## Fe4WTa (F-43m)
r2SCAN meta-GGA results
reflectance (450 nm): 60 %
reflectance (550 nm): 59 %
reflectance (633 nm): 59 %
reflectance (650 nm): 59 %